First-principles data

PdAu in Pmma was studied in r2SCAN meta-GGA, where its cell volume V (4 atoms) equals 64.92 Å³.

CdS in P63/mmc was studied in DFT (PBE), where its cell volume V equals 84.05 Å³, its number of formula units Z equals 2 and its volume per atom equals 21.01 Å³.

CuPbMg2O4 in Pmm2 was studied in r²SCAN+rVV10, where its cell volume V equals 119.4 Å³ and its number of formula units Z equals 1.

Within PET-MAD-S 1.6 (machine-learned potential), Ti3Sn in Pm-3m is found to have a cell volume V (4 atoms) of 71.90 Å³.